[AM05] Co3FeSc4 (I4/mmm), Rh_Co center (site 1 of 2), site fraction 1/12 (remark: doubtful: it includes the strain energy of another functional's geometry): substitution energy = -1.16 eV
[WC] GaMnGe (P4/nmm), Cu_Ge center, site fraction 1/8 (remark: doubtful: it includes the strain energy of another functional's geometry): substitution energy = 0.09 eV
[r2SCAN+D3(BJ)] beta-InSe, Al_Se center, site fraction 1/16: substitution energy = 3.73 eV
[HSE] AlB2-type MgB2 (P6/mmm), Zr_Mg center, site fraction 1/24: substitution energy = -2.64 eV
[WC] SrSi2-type BaSi2, Pb_Si center, site fraction 1/32 (remark: doubtful: it includes the strain energy of another functional's geometry): substitution energy = 0.67 eV
[SevenNet-l3i5 (machine-learned potential)] PtIr5W2 (Amm2), Ag_Ir center (site 2 of 3), site fraction 1/20: substitution energy = 1.94 eV
[PET-OMat-S (machine-learned potential)] spinel ZnGa2O4 (Fd-3m), Be substituting for Zn, 1 in 4: substitution energy = -1.30 eV
[PET-OMAD-S (machine-learned potential)] YSi2 (P6/mmm), In_Y center, site fraction 1/8: substitution energy = 3.36 eV
[HSE] Sn2CoY6 (P31m), Cd_Sn center, site fraction 1/6 (remark: doubtful: it includes the strain energy of another functional's geometry): substitution energy = 1.00 eV
[r²SCAN] Al5InN5As (P3m1), Si_In center, site fraction 1/4: substitution energy = -2.66 eV
[MS1] L12 Ni3Ge (Pm-3m), Sc_Ni center, site fraction 1/24 (remark: doubtful: it includes the strain energy of another functional's geometry): substitution energy = 0.14 eV
[r²SCAN] HgCu2SiS4 (Pmn21), Zr_Hg center, site fraction 1/4: substitution energy = -1.69 eV
[GGA-PBEsol] SnSrO3 (Imma), Ti_Sr center, site fraction 1/8: substitution energy = 2.57 eV
[LDA] Mg3BN3 (P4/mmm), Pb_B center, site fraction 1/8 (remark: doubtful: it includes the strain energy of another functional's geometry): substitution energy = 6.75 eV
[PET-MAD-S 1.6 (machine-learned potential)] NiMoAs (P-62m), P_As center (3-fold site), site fraction 1/9: substitution energy = -1.14 eV
[GGA-PBEsol] Al6PAs5 (Cm), Ga_Al center (site 3 of 4), site fraction 1/18: substitution energy = 0.30 eV
[r²SCAN] In2Pt3 (P63/mmc), Ni_Pt center, site fraction 1/24: substitution energy = 0.74 eV
[GGA-PBEsol] Ti3TaAl2C2 (P3m1), Nb substituting for Ti (site 2 of 3), 1 in 12: substitution energy = 0.16 eV
[LDA] ordered Mg0.25Zn0.75S0.5Te0.5 (Pm), Se_S center (next to 1 Mg and 3 Zn), site fraction 1/8 (remark: doubtful: it includes the strain energy of another functional's geometry): substitution energy = 0.40 eV
[HSE] InZn2Au2 (I4/mmm), Sn_In center, site fraction 1/5: substitution energy = 0.14 eV
[GGA-PBEsol] Au3BaGe (C2/m), Sb_Ge center, site fraction 1/6: substitution energy = 0.22 eV
[OFR2] Pt2Al3 (P-3m1), Zr substituting for Pt, 1 in 18 (remark: doubtful: it includes the strain energy of another functional's geometry): substitution energy = 4.45 eV
[GGA-PBEsol] ordered In0.75Al0.25P0.75Sb0.25 (Pm), As_Sb center, site fraction 1/4: substitution energy = -0.67 eV
[r²SCAN] LaCs3I6 (P42/m), Br_I center (5-fold site), site fraction 1/24: substitution energy = -0.52 eV
[HSE] Nb5Se4 (I4/m), Ni_Nb center (7-fold site), site fraction 1/15: substitution energy = 0.91 eV
[MACE-MPA-0 (machine-learned potential)] La2CuO4 (Cmce), In substituting for Cu, 1 in 4: substitution energy = -0.92 eV
[r2SCAN+SOC] InIr2Zr (I4/mmm), Sn_In center, site fraction 1/8 (remark: doubtful: it includes the strain energy of another functional's geometry): substitution energy = 0.06 eV
[HSE06+D3(BJ)] WNb2TaS8 (P-6m2), P_S center (site 3 of 4), site fraction 1/32 (remark: doubtful: the cells may differ in a second way, such as a distortion that only some of them made, so their differences needn't come from the stated change): substitution energy = 2.17 eV
[HSE06+D3(BJ)] Sn3Zr2S5Se5 (P3m1), I_Se center (site 5 of 5), site fraction 1/15 (remark: doubtful: it includes the strain energy of another functional's geometry): substitution energy = 0.22 eV
[BEEF-vdW] ZnPd4Sc2Y (R-3m), La_Y center, site fraction 1/4 (remark: doubtful: it includes the strain energy of another functional's geometry): substitution energy = 0.45 eV
[GGA-PBEsol] Y4SnBi2 (I-42d), Pb substituting for Sn, 1 in 4: substitution energy = 0.47 eV
[SOGGA] Al3Co3NbTa (P4mm), Au_Co center (next to 4 Al, 4 Co and 4 Ta), site fraction 1/12 (remark: doubtful: it includes the strain energy of another functional's geometry): substitution energy = 0.26 eV